Simulation summary

Ta<sub>2</sub>Ti<sub>2</sub>Cu<sub>3</sub> intermetallic (P3m1, no. 156); r²SCAN; B<sub>0</sub> 168 GPa